Computed values

Compound & Space group & Theory & Result \\
\hline
monoclinic Li₂NiCoO₄ & No. 10 & r2SCAN+U & unit cell volume 65.36 Å³; number of atoms in the cell 8 \\
orthorhombic Ga₃AlAs₄ & No. 38 & GFN1-xTB (tight binding) & unit cell volume 374.4 Å³; number of formula units Z 2 \\
trigonal Sr₂CuH₆ & No. 164 & r2SCAN & unit cell volume 99.90 Å³; number of formula units Z 1; volume per atom 11.10 Å³ \\
orthorhombic TiCoCu₂ & No. 47 & MACE-MPA-0 (machine-learned potential) & unit cell volume (4 atoms) 51.02 Å³; volume per atom 12.76 Å³ \\
NaSr2O6I & Fm-3m & HSEsol & unit cell volume 518.6 Å³; number of atoms in the cell 40 \\
tetragonal Fe₂Ru₂Ni & No. 107 & PET-OMat-S (machine-learned potential) & unit cell volume (Z = 2) 125.0 Å³; volume per atom 12.50 Å³ \\
tetragonal CsCaHF₂ & No. 123 & revTPSS & unit cell volume (Z = 1) 94.87 Å³; volume per atom 18.97 Å³ \\
LaEuGe2O7 & C2 & r2SCAN & unit cell volume 333.5 Å³; number of atoms in the cell 22 \\
Pb4SeSTe2 & P4/mmm & r2SCAN & unit cell volume 253.7 Å³; number of formula units Z 1 \\
tetragonal Pt₂CuAg₅ & No. 139 & HSE06 & unit cell volume 259.8 Å³; number of atoms in the cell 16 \\
rhombohedral ordered NaSnBr₁.₅Cl₁.₅ & No. 146 & r2SCAN+rVV10 & unit cell volume (hexagonal axes) 916.8 Å³; number of atoms in the cell 30 \\
monoclinic Hf₂CoNiSi₄ & No. 6 & r2SCAN & unit cell volume 109.9 Å³; number of formula units Z 1 \\